Y3Mg3Zn2Ga intermetallic (P-62m) by DFT-r2SCAN → lightness in the CIE L*a*b* color space 83, a* -1, CIELAB b* (+ yellow, − blue) 4, CIELAB chroma C* 4